Calculated properties

Compound & Space group & Method & Result \\
\hline
LaSeCl & #62 & r²SCAN & unit cell volume (Z = 4) 305.5 Å³ \\
Mg$_{3}$Si$_{2}$ & #127 & BEEF-vdW & volume of the conventional unit cell (Z = 2) 191.3 Å³ \\
CsMgHfF$_{7}$ & #63 & r2SCAN+rVV10 & volume of the conventional unit cell 592.8 Å³; number of formula units Z 4; volume per atom 14.82 Å³ \\
Mg$_{3}$Cd$_{2}$O$_{5}$ & #71 & MACE-MPA-0+D3(BJ) (machine-learned potential) & cell volume V 219.3 Å³; number of formula units Z 2 \\